First-principles data

* Ca₃Zn₃Hg [Imm2]: HSE06 hybrid DFT cell volume 365.5 Å³, number of atoms in the cell 14, volume per atom 26.11 Å³
* CaPtBi [F4̄3m]: r2SCAN meta-GGA cell volume (Z = 4) 308.0 Å³, volume per atom 25.67 Å³
* NbFeRu₂ [P4/mmm]: r2SCAN meta-GGA unit-cell volume 58.36 Å³, number of formula units Z 1
* NaCdOF [P4/mmm]: r2SCAN meta-GGA unit cell volume 253.8 Å³, number of atoms in the cell 20, volume per atom 12.69 Å³
* RbAg₂IrCl₈ [P1̄]: r2SCAN+rVV10 volume of the conventional unit cell (12 atoms) 297.1 Å³
* HfGe₃O₈ [Pm]: DFT (PBEsol) unit cell volume 166.6 Å³, number of atoms in the cell 12, volume per atom 13.89 Å³
* Ti₂RhAl₃ [Pmm2]: DFT (PBEsol) unit cell volume 180.1 Å³, number of formula units Z 2
* BiAl2AsO6 [P-1]: r2SCAN0 cell volume V (20 atoms) 274.6 Å³, volume per atom 13.73 Å³
* Pb₃Te₂Br₂ [R3̄m]: optB86b-vdW unit cell volume (hexagonal axes) 729.1 Å³, number of atoms in the cell 21, volume per atom 34.72 Å³
* In5GaTe8 [I-4]: r2SCAN meta-GGA cell volume 931.3 Å³, number of formula units Z 2, volume per atom 33.26 Å³
* cubic GeS [Fm3̄m]: PW91 cell volume (8 atoms) 160.8 Å³
* V₇Cr₃Si₆ [P6̄2m]: DFT (PBE) volume of the conventional unit cell (16 atoms) 208.6 Å³
* Rb₈Fe₂O₇ [P2₁/c]: r2SCAN meta-GGA cell volume V (34 atoms) 730.3 Å³, volume per atom 21.48 Å³
* Na₄BeP₂ [R3̄m]: r2SCAN meta-GGA unit cell volume (hexagonal axes, Z = 3) 488.9 Å³, volume per atom 23.28 Å³
* GdScSi [I4/mmm]: DFT (PBEsol) unit-cell volume 268.2 Å³, number of formula units Z 4, volume per atom 22.35 Å³
* ZrTaSTe₃ [P3m1]: HSE06+D3(BJ) conventional cell volume 144.4 Å³, number of formula units Z 1, volume per atom 24.07 Å³
* BiTeCl [P63mc]: revPBE (remark: it relaxed far from the starting structure) unit-cell volume 273.7 Å³, number of formula units Z 2
* Ca₂H₂BrI [P4mm]: HSEsol cell volume V (6 atoms) 127.5 Å³
* CsNbN₂ [Fd3̄m]: r2SCAN+rVV10 cell volume 697.9 Å³, number of atoms in the cell 32
* In₂GaSbAs₂ [Imm2]: PET-OMAD-S (machine-learned potential) unit-cell volume 339.0 Å³, number of atoms in the cell 12
* AgIn₄Se₅ [I4/m]: r2SCAN meta-GGA unit cell volume 478.0 Å³, number of atoms in the cell 20
* TiRhSi [Pnma]: r2SCAN+SOC cell volume 171.9 Å³, number of formula units Z 4, volume per atom 14.33 Å³
* Ga2Te5 [C2/m]: r2SCAN+D3(BJ) unit-cell volume 448.0 Å³, number of formula units Z 2
* MgTiN₂ [I4₁/amd]: HSE06 hybrid DFT volume of the conventional unit cell 153.4 Å³, number of atoms in the cell 16